Q: What does DFT (r2SCAN) give for BaPdInSn2 [I4mm]?
A: The incompressibility is 59 GPa.

Task: estimate the DFT (r2SCAN) result for ScAgCuMg [F-43m].
Answer: ΔHf -0.2 eV/atom

Q: What does r2SCAN+rVV10 give for (H3O)2C2O2N8 [C2/m]?
A: The avg. Bader charge (C) is 1.07 e, the avg. Bader charge (H) is 0.68 e, the avg. Bader charge (O) is -0.97 e and the avg. Bader charge (N) is -0.29 e.

Task: estimate the r2SCAN+rVV10 result for KBiPdCl6 [P312].
Answer: density of states effective mass for electrons 8.4 m_e, effective density of states in the conduction band at room temperature 6.1e+20 cm⁻³, splitting between the lowest CB and the next like-spin CB 0.00 eV, effective mass of holes 18 m_e, m*_DOS,h 13 m_e and valence band effective density of states Nv at room temperature 1.2e+21 cm⁻³